Task: estimate the r2SCAN+rVV10 result for ScOCl (#59).
Answer: shear modulus 27.2 GPa, Young's modulus 66.6 GPa, Poisson ratio 0.22, density 2.90 g/cm³, hydrostatic bulk modulus 27.0 GPa and universal anisotropy index 4.8

Task: estimate the r2SCAN result for V2CrIr2CuAl2 (#115).
Answer: shear modulus 102 GPa, Young's modulus 261 GPa, Poisson ratio 0.28, density 10.3 g/cm³, hydrostatic bulk modulus 198 GPa and universal anisotropy index 0.82

Q: What does r2SCAN give for LaNbPt2Sn2 (#31)?
A: The shear modulus is 47.9 GPa, the Young's modulus is 126 GPa, the Poisson ratio is 0.31, the density is 10.1 g/cm³, the hydrostatic bulk modulus is 112 GPa and the universal anisotropy index is 0.14.

Task: estimate the r2SCAN result for Gd3(BO3)2F3 (#15).
Answer: shear modulus 56.3 GPa, Young's modulus 149 GPa, Poisson ratio 0.32, density 6.63 g/cm³, hydrostatic bulk modulus 134 GPa and universal anisotropy index 0.17
Experimentally, it has a density of 6.628 g/cm³ (single crystal, 293 K, X-ray density, single-crystal X-ray diffraction).

Task: estimate the r2SCAN result for Rb14Si4Te3F24 (R3).
Answer: shear modulus 7 GPa and Young's modulus 20 GPa

Q: What does r2SCAN+rVV10 give for BaAl2Se4 (#125)?
A: The shear modulus is 19.5 GPa, the Young's modulus is 49.0 GPa, the Poisson ratio is 0.25, the density is 4.23 g/cm³, the hydrostatic bulk modulus is 32.4 GPa and the universal anisotropy index is 0.35.
Experiment gives BaAl2Se4 (P4/nnc) a density of 4.18 g/cm³ (directly measured density).

Task: estimate the r2SCAN result for AuSnSe2 (#166).
Answer: shear modulus 23.8 GPa, Young's modulus 64.7 GPa, Poisson ratio 0.36, density 8.64 g/cm³, hydrostatic bulk modulus 77.1 GPa and universal anisotropy index 0.13

Task: estimate the r2SCAN result for Ti2Ni2Rh (#127).
Answer: shear modulus 62.6 GPa, Young's modulus 170 GPa, Poisson ratio 0.36, density 7.91 g/cm³, hydrostatic bulk modulus 195 GPa and universal anisotropy index 0.52

Task: estimate the r2SCAN result for Sr2MgF6 (P21/c).
Answer: shear modulus 24.4 GPa, Young's modulus 61.7 GPa, Poisson ratio 0.27, density 3.92 g/cm³, hydrostatic bulk modulus 40.2 GPa and universal anisotropy index 0.94

Q: What does r2SCAN give for NiIrSn2 (P-3m1)?
A: The shear modulus is 55.3 GPa, the Young's modulus is 147 GPa, the Poisson ratio is 0.33, the density is 11.1 g/cm³, the hydrostatic bulk modulus is 139 GPa and the universal anisotropy index is 1.1.

Q: What does r2SCAN give for NaGeN (#186)?
A: The shear modulus is 55 GPa and the Young's modulus is 134 GPa.

Task: estimate the r2SCAN+rVV10 result for Cd4TeSe2S (#121).
Answer: shear modulus 14.6 GPa, Young's modulus 40.2 GPa, Poisson ratio 0.37, density 5.51 g/cm³, hydrostatic bulk modulus 52.9 GPa and universal anisotropy index 1.3

Q: What does r2SCAN give for BaPt5Ge2 (#71)?
A: The shear modulus is 56.6 GPa, the Young's modulus is 150 GPa, the Poisson ratio is 0.33, the density is 14.2 g/cm³, the hydrostatic bulk modulus is 142 GPa and the universal anisotropy index is 0.51.

Task: estimate the r2SCAN result for NiRh4 (#166).
Answer: shear modulus 147 GPa, Young's modulus 371 GPa, Poisson ratio 0.26, density 11.8 g/cm³, hydrostatic bulk modulus 262 GPa and universal anisotropy index 0.34

Task: estimate the r2SCAN result for Sr3Zn4Al4 (I-43m).
Answer: shear modulus 28.4 GPa, Young's modulus 71.6 GPa, Poisson ratio 0.26, density 4.13 g/cm³, hydrostatic bulk modulus 49.8 GPa and universal anisotropy index 0.69

Task: estimate the r2SCAN result for MnCu3 (#59).
Answer: shear modulus 52.1 GPa, Young's modulus 139 GPa, Poisson ratio 0.33, density 8.33 g/cm³, hydrostatic bulk modulus 138 GPa and universal anisotropy index 0.56